Computed values

With r2SCAN+rVV10, harmonic, we obtain for Rb$_{2}$K$_{2}$CdP$_{2}$ [R$\bar{3}$m] a r2SCAN phonon entropy S$_{ph}$(298 K) of 318.5 J/(mol K), a r2SCAN minimum phonon frequency ω$_{min}$ over cell-doubling modes (< 0 if imaginary) of 26 1/cm, a max. phonon frequency at q = 0 (r2SCAN, without NAC) of 346 1/cm, a first moment of the normalized r2SCAN phonon density of states of 114 1/cm, a r2SCAN zero-point vibrational energy of 21.3 meV/atom and an upper edge divided by lower edge of the lowest-frequency gap in the r2SCAN phonon spectrum (set to 1 without a gap) of 1.72.